{"compound": "wurtzite CdO", "space_group": "P6_3mc", "method": "HSE06+SOC", "intrinsic Seebeck coefficient along the a axis at 600 K [μV K⁻¹]": -717, "intrinsic Seebeck coefficient along the a axis at 900 K [μV K⁻¹]": -474, "thermopower S (undoped, c direction, 600 K) [μV K⁻¹]": -799, "thermopower S (undoped, c direction, 900 K) [μV K⁻¹]": -521}